First-principles data

When LaYSc2Ge2O10 (C2, No. 5) is calculated with r2SCAN+D3(BJ)-ATM, the mean electronic relative permittivity is 3.825 and the long-wavelength refractive index (mean over directions) is 1.956.
When cadmium(II) oxide (I4/m, No. 87) is calculated with HSE06, the lowest optical phonon at the zone centre (negative if imaginary) is 41.63 cm⁻¹.
We ran LDA on a (001)-oriented surface of Ru-Ni compound Ru4Ni (Immm, No. 71) (6.5 Å thick) (remark: doubtful: it includes the strain energy of another functional's geometry) and found that its surface energy is 3.3 J/m².
When PbSn2PoTe2 (Pnma) is calculated with r2SCAN+rVV10, the volume is 34 Å³ per atom.